Simulation summary

We ran optB88-vdW on rock-salt SrTe (Fm-3m, cubic) and found that its elastic modulus C33 is 85.4 GPa, its elastic modulus C44 is 15.2 GPa and its elastic modulus C66 is 15.2 GPa.
We ran r2SCAN on trigonal barium calcium tin oxide (Ba3CaSn2O9) (P-3m1, trigonal) and found that its net magnetic moment μ is 0.13 μB/atom.
When melt-quenched amorphous Si0.93La0.07OxNy (N/(N+O) = 0.63) is calculated with r²SCAN+rVV10 (remark: a learned potential made the glass), the minimum thermal conductivity at 300 K (Cahill-Pohl model) is 1.4 W/mK, the high-temperature minimum thermal conductivity (Cahill model) is 1.8 W/mK, the longitudinal acoustic velocity is 8.06 km s⁻¹ and the shear-wave velocity VS is 4.61 km s⁻¹.
We ran r2SCAN on CsAu(N3)4 (C2/c) and found that its volume per atom is 17.2 A^3/atom.